Computed values

crystal  symmetry  theory  remark  result
Ca23Ge4AsO32  #1  HSE  the magnetic order is undecided  magnetic moment 0.02 μB per atom
ZnCo2Zr  #123  r²SCAN  -  states at the Fermi level 0.081 per eV per atom
CoCuK2Cl6  #2  HSE  -  sizes of the largest moments within atomic spheres (Co) 2.64 μB; sizes of the largest moments within atomic spheres (Cu) 0.63 μB
Tl3Er5  #193  r²SCAN  -  permittivity at 633 nm (ε1) 1.1; permittivity at 633 nm (ε2) 18